Simulation summary

Li₂CdSiTe₄ (space group I-42m, no. 121) by DFT-r2SCAN -> unit cell volume (Z = 2) 488.8 Å³